Computed values

| compound | symmetry | case | theory | remark | (0/+) CTL above the VBM [eV] |
|---|---|---|---|---|---|
| bixbyite indium sesquioxide | Ia-3 | Ga_In-V_In associate | PBE0 | the host may rearrange around Ga_In–v_In(+1) | 1.21 |